r2SCAN+rVV10 with HSE06 band edges run on molybdenite (MoS2) (space group P63/mmc), carbon interstitial finished: zero phonon line (electron capture at charge 0) = 0.79 eV, relaxation energy (electron capture at charge 0) = 0.44 eV, mean phonon energy (electron capture at charge 0) = 23 meV, lower bound on the Huang Rhys factor (electron capture at charge 0) = 19.4, classical barrier to nonradiative capture (electron capture at charge 0) = 0.07 eV